Simulation summary

With PET-OMat-S (machine-learned potential), we obtain for tetragonal Ir₂ZrHfSb₂ [P4̄2m, #111] a unit cell volume of 262.0 Å³ and a number of formula units Z of 2.

With MACE-MPA-0 (machine-learned potential), we obtain for orthorhombic CuCoRu₂ [Pmmm, #47] a unit cell volume of 50.49 Å³, a number of formula units Z of 1 and a volume per atom of 12.62 Å³.

Calculations on B3NPAs [Cm] with MACE-MPA-0 (machine-learned potential) yield a unit cell volume of 255.0 Å³ and a number of formula units Z of 4.

Calculations on orthorhombic InAs [Cmc2₁, #36] with r2SCANh yield a unit cell volume (8 atoms) of 226.0 Å³.

Calculations on anatase TiO2 [I41/amd] with DFT (LDA) yield a unit cell volume of 132.3 Å³ and a number of atoms in the cell of 12.

Calculations on spinel Ni₃S₄ with DFT (LDA) yield a unit cell volume of 784.0 Å³ and a number of atoms in the cell of 56.

With DFT (r2SCAN), we obtain for monoclinic GaLaSe₂ [P2₁, #4] a unit cell volume of 202.2 Å³ and a number of atoms in the cell of 8.

Calculations on Y2CrCoO6 [P-6m2] with DFT (PBEsol) yield a unit cell volume (10 atoms) of 119.8 Å³.

With HSE03, we obtain for rhombohedral TaLu₆O₁₂ [R3̄, #148] a unit cell volume (hexagonal axes, Z = 3) of 734.5 Å³ and a volume per atom of 12.89 Å³.

With DFT (PBE), we obtain for tetragonal InPt₂Np₂ [P4/mbm, #127] a unit cell volume of 224.7 Å³, a number of atoms in the cell of 10 and a volume per atom of 22.47 Å³.

With DFT (PBEsol), we obtain for EuAg3 [Fm-3m] a unit cell volume of 333.7 Å³, a number of formula units Z of 4 and a volume per atom of 20.86 Å³.

With TM, we obtain for MnSTe [F-43m] (remark: doubtful: the cell isn't fully relaxed) a unit cell volume (Z = 16) of 888.9 Å³.